| formula | space group | method | result |
|---|---|---|---|
| RbK5Br6 | #12 | r²SCAN+rVV10 | Vzz(Rb) 0.139 ×10²¹ V/m²; EFG asymmetry (Rb) 0.17; modulus of the rubidium nuclear quadrupole coupling e²Qq/h 0.448 MHz; highest Rb NQR frequency 0.225 MHz |
| NaLiMgCl4 | #74 | DFT-r2SCAN | Vzz(Na) 0.43 ×10²¹ V/m²; EFG asymmetry (Na) 0.31; modulus of the sodium nuclear quadrupole coupling e²Qq/h 1.08 MHz; highest Na NQR frequency 0.551 MHz; Vzz(Li) 0.031 ×10²¹ V/m²; EFG asymmetry (Li) 0.17 |
| Y2ScRh5Si2 | P4/mbm | DFT-r2SCAN | Vzz(Si) -1.21 ×10²¹ V/m²; EFG asymmetry (Si) 0.48 |
| Ba4MnTa3O12 | #229 | r²SCAN+U | Vzz(Ba) -1.49 ×10²¹ V/m²; EFG asymmetry (Ba) 0.00; modulus of the barium nuclear quadrupole coupling e²Qq/h 8.48 MHz; highest Ba NQR frequency 4.24 MHz; Vzz(Mn) 0.00 ×10²¹ V/m²; Vzz(Ta) -42.3 ×10²¹ V/m² |
| K5TlF6 | #12 | DFT-r2SCAN | Vzz(Tl) 0.35 ×10²¹ V/m²; EFG asymmetry (Tl) 0.29 |
| BaNiSi3 | #107 | DFT-r2SCAN | Vzz(Ba) 3.41 ×10²¹ V/m²; EFG asymmetry (Ba) 0.00; modulus of the barium nuclear quadrupole coupling e²Qq/h 19.5 MHz; highest Ba NQR frequency 9.74 MHz; Vzz(Ni) -1.08 ×10²¹ V/m²; EFG asymmetry (Ni) 0.00 |
| FrICl6 | #166 | r²SCAN+rVV10 | Vzz(Cl) 25.2 ×10²¹ V/m²; EFG asymmetry (Cl) 0.10; modulus of the chlorine nuclear quadrupole coupling e²Qq/h 49.8 MHz; highest Cl NQR frequency 25.0 MHz |
| Nb6FePd | I4/mmm | DFT-r2SCAN | Vzz(Fe) -3.47 ×10²¹ V/m²; EFG asymmetry (Fe) 0.00 |